DFT results

formula, space group, method, remark, result
Hf-Ti-Hg compound HfTi2Hg3, P4/mmm, PBEsol, -, unit cell volume (6 atoms) 112.7 Å³; volume per atom 18.78 Å³
magnesium zirconium hydride MgZr2H6, P-3m1, PBEsol, -, volume of the conventional unit cell 159.7 Å³; number of formula units Z 2
Ta4V2FeRu, P4/mmm, SevenNet-0 (machine-learned potential), -, cell volume V 248.3 Å³; number of formula units Z 2
Si6As, Pnma, r2SCAN, -, cell volume V 569.0 Å³; number of formula units Z 4
ruthenium silver oxide RuAgO3, Pmmm, r2SCAN, -, volume of the unit cell (5 atoms) 59.75 Å³
Al3PSb2, Imm2, PBEsol, -, cell volume (Z = 2) 310.9 Å³
2H delafossite CuAlO2, -, MACE-MPA-0 (machine-learned potential), -, unit cell volume 82.54 Å³; number of formula units Z 2; volume per atom 10.32 Å³
indium gallium zinc oxide InGaZnO4, R3m, LDA, -, unit-cell volume (hexagonal axes) 241.1 Å³; number of atoms in the cell 21; volume per atom 11.48 Å³
Cu2SnS3, Imm2, r2SCAN, -, unit cell volume 239.8 Å³; number of atoms in the cell 12
ordered Sr1.5Ca1.5Hg2, Amm2, PBE, -, unit cell volume (20 atoms) 632.4 Å³; volume per atom 31.62 Å³
tantalum tungsten oxide Ta3WO8, P2/m, SevenNet-l3i5 (machine-learned potential), doubtful: it relaxed to a cell whose proportions differ from the given one's by over 8%, unit cell volume (Z = 1) 146.9 Å³
GeSi2O6, C222, PET-OMAD-S (machine-learned potential), -, unit cell volume 264.0 Å³; number of atoms in the cell 18
SrScAgTe2Se, Cmc21, PET-OMat-S+D3(BJ) (machine-learned potential), -, volume of the conventional unit cell (24 atoms) 638.0 Å³
K4CuAgSbBi, Cm, PBEsol, -, cell volume V 526.9 Å³; number of atoms in the cell 16
magnesium platinum silicide MgPtSi, P4/nmm, AM05, -, volume of the unit cell 102.4 Å³; number of formula units Z 2; volume per atom 17.07 Å³
zinc gold fluoride ZnAuF3, P-1, r2SCAN, -, cell volume V (80 atoms) 1062 Å³
potassium niobium oxide KNbO3, Amm2, LDA, -, unit cell volume 123.5 Å³; number of atoms in the cell 10
B2Al4P5As, P3m1, HSE06, -, conventional cell volume (Z = 1) 214.6 Å³
CuCoTiS4, Imma, r2SCAN, -, cell volume V (Z = 4) 462.8 Å³
WTiO4, Cmmm, PBEsol, -, conventional cell volume (12 atoms) 129.2 Å³
Mo2Co2Ni, I4/mmm, PBEsol, -, unit-cell volume 123.4 Å³; number of formula units Z 2; volume per atom 12.34 Å³
AuBiAsBr, R3m, PBE+D3(BJ), -, "volume of the conventional unit cell (hexagonal axes, Z = 3) 324.2 Å³; volume per atom 27.02 Å³"
GaTi2SbO8, Immm, r2SCANh, -, unit cell volume 252.0 Å³; number of formula units Z 2; volume per atom 10.50 Å³
Ag-Cu compound Ag4Cu, P4/nmm, MEAM (force field), -, unit cell volume (10 atoms) 158.1 Å³
silver magnesium niobium oxide AgMg2Nb2O8, P-1, r2SCAN, -, conventional cell volume (Z = 2) 309.7 Å³
SO3, P21/c, r2SCAN+D3(BJ), -, volume of the unit cell (16 atoms) 207.5 Å³
Pt2Au2ZrO5, P-3m1, r2SCAN, -, volume of the conventional unit cell (80 atoms) 1142 Å³
K2PbCuCl6, Fm-3m, MACE-MPA-0 (machine-learned potential), -, volume of the conventional unit cell 1150 Å³; number of formula units Z 4; volume per atom 28.76 Å³
cubic double perovskite Sr2MnMoO6, Fm-3m, PET-OMat-S (machine-learned potential), -, cell volume (40 atoms) 530.3 Å³
WMo3Se4Te4, P-6m2, rev-vdW-DF2, -, unit cell volume 274.1 Å³; number of atoms in the cell 12
Na2In2GeSe6, Cc, B3LYP, -, unit cell volume 1382 Å³; number of atoms in the cell 44; volume per atom 31.42 Å³
cesium bromide CsBr3, R-3m, LDA, -, "volume of the conventional unit cell (hexagonal axes, Z = 3) 628.2 Å³"